Formula	Symmetry	Case	Method	Remark	Result
LiAg3Ta4O12	Pm	-	r2SCAN	-	density 8.68 g/cm³; energy above competing phases 17 meV/atom; cohesive energy 6.20 eV/atom
amorphous HfLaSiOxNy (Hf:La:Si = 76:16:8, O:N = 56:44)	-	-	r2SCAN+rVV10	a learned potential made the glass	density 8.640 g/cm³; Young's modulus 135.471 GPa; mean coordination of the cations 5.760; mean bond length 2.179 Å; formation energy -2.756 eV/atom
amorphous La48Hf44Zr8 oxide	-	-	r2SCAN+rVV10	a learned potential made the glass	density 7.46 g/cm³
LuTaN2O	Ima2	-	PBEsol	-	density 11.10 g/cm³; mean distance to the nearest neighbour 2.061 Å; lattice constant a 7.753 Å; lattice constant b 5.502 Å; lattice constant c 5.613 Å; mean distance from the Lu site to its 5 nearest neighbours 2.287 Å
Na23Nb8O32	Cm	-	r2SCAN	-	density 3.81 g/cm³; energy above competing phases 24 meV/atom; cohesive energy 5.06 eV/atom
amorphous Zr66Si18W16	-	-	r2SCAN	a learned potential made the glass	density 7.728 g/cm³; mean coordination 12.137; mean bond length 3.072 Å; formation energy -0.183 eV/atom
Ta2Zn3Al14Si	R-3m	-	r2SCAN	-	density 5.10 g/cm³; energy above competing phases 142 meV/atom; cohesive energy 3.77 eV/atom; states at Fermi level 0.41 per eV per atom
MnPtPdCu	F-43m	-	PBEsol	not the ground state	density 12.80 g/cm³; mean distance to the nearest neighbour 2.606 Å; lattice constant a 6.017 Å; mean distance from the Mn site to its 8 nearest neighbours 2.606 Å
Co4Ge	R-3m	-	r2SCAN	-	density 9.06 g/cm³; cohesive energy 4.56 eV/atom; states at Fermi level 0.65 per eV per atom
Y3Ge5	Fdd2	-	r2SCAN	-	density 6.08 g/cm³; energy above competing phases 0 meV/atom; cohesive energy 4.74 eV/atom; states at Fermi level 0.35 per eV per atom
TaNi3Si	Imm2	no spin	r2SCAN	-	density 10.59 g/cm³; cohesive energy 5.79 eV/atom; states at Fermi level 0.488 per eV per atom
V8Cr	I4/mmm	-	r2SCAN	-	density 6.45 g/cm³; cohesive energy 4.53 eV/atom; states at Fermi level 1.27 per eV per atom
Cu7GaCr6O14	R-3	-	r2SCAN+U	-	density 5.69 g/cm³; energy above competing phases 1 meV/atom
amorphous Si77Mg23 oxynitride with 32% N	-	-	r2SCAN+rVV10	a learned potential made the glass	density 2.77 g/cm³
Ba2Pt2Al	C2/c	-	r2SCAN	-	density 8.77 g/cm³; cohesive energy 4.66 eV/atom; states at Fermi level 0.247 per eV per atom
Pt2CuZn	Pmmm	-	PBEsol	-	density 15.83 g/cm³; mean distance to the nearest neighbour 2.631 Å; lattice constant a 2.798 Å; lattice constant b 3.483 Å; lattice constant c 5.586 Å; shortest distance from Pt to another atom 2.627 Å
SrHg2F8	I-4	-	r2SCAN	-	density 6.52 g/cm³; energy above competing phases 24 meV/atom; cohesive energy 2.94 eV/atom
amorphous Zr0.5Ti0.3Bi0.2O1.9	-	-	r2SCAN+rVV10	a learned potential made the glass	density 5.85 g/cm³
Tm3N2S	P-3m1	-	r2SCAN	-	density 10.07 g/cm³; energy above competing phases 0 meV/atom; states at Fermi level 0.16 per eV per atom
Ti2Al	I4/mcm	-	r2SCAN	-	density 3.984 g/cm³; mean distance to the nearest neighbour 2.615 Å; lattice constant a 6.367 Å; lattice constant c 5.047 Å; mean distance from the Ti site to its 5 nearest neighbours 2.724 Å
Ti3Nb2C4	C2/m	-	r2SCAN	-	density 5.98 g/cm³; energy above competing phases 4 meV/atom; cohesive energy 7.24 eV/atom; states at Fermi level 0.31 per eV per atom
Ti4CoN2	C2/m	-	r2SCAN+rVV10	-	density 5.28 g/cm³; energy above competing phases 311 meV/atom; cohesive energy 5.93 eV/atom; states at Fermi level 0.50 per eV per atom
Bi2WO7	Cm	-	r2SCAN+rVV10	-	density 8.61 g/cm³; energy above competing phases 52 meV/atom; cohesive energy 5.01 eV/atom
Cu3Ta7O19	P6_3/m	-	r2SCAN+rVV10	-	density 8.68 g/cm³; energy above competing phases 19 meV/atom; cohesive energy 7.02 eV/atom
amorphous Ga43Ge30Zn27 oxide	-	-	r2SCAN+rVV10	a learned potential made the glass	density 5.043 g/cm³; Young's modulus 90.4 GPa; mean coordination of the cations 4.50; mean bond length 1.889 Å; formation energy -1.82 eV/atom
PtMo2Te3Se3	R3	-	r2SCAN+rVV10	-	density 7.787 g/cm³; mean distance to the nearest neighbour 2.583 Å; lattice constant a 6.341 Å; lattice constant c 18.50 Å; mean distance from the Mo site to its 6 nearest neighbours 2.659 Å
Zr2AuCu	Cmmm	-	r2SCAN	-	density 9.950 g/cm³; mean distance to the nearest neighbour 2.876 Å; lattice constant a 5.752 Å; lattice constant b 7.892 Å; lattice constant c 3.257 Å; mean distance from the Cu site to its 12 nearest neighbours 2.979 Å
Sc2GeTe4	Imma	-	r2SCAN+rVV10	-	density 5.50 g/cm³; energy above competing phases 65 meV/atom; cohesive energy 4.20 eV/atom
Li3Tc2O8F	Pnma	-	r2SCAN+rVV10	-	density 3.31 g/cm³; energy above competing phases 8 meV/atom; cohesive energy 4.98 eV/atom
SrGeSe2	Pmc2_1	-	r2SCAN+rVV10	-	density 5.12 g/cm³; energy above competing phases 42 meV/atom; cohesive energy 4.15 eV/atom
amorphous Ta0.65Al0.27Zr0.08O2.19	-	-	r2SCAN+rVV10	a learned potential made the glass	density 6.39 g/cm³
GeCoSi	Pnma	-	r2SCAN	-	density 6.608 g/cm³; mean distance to the nearest neighbour 2.334 Å; lattice constant a 5.722 Å; lattice constant b 4.292 Å; lattice constant c 6.534 Å; mean distance from the Co site to its 10 nearest neighbours 2.569 Å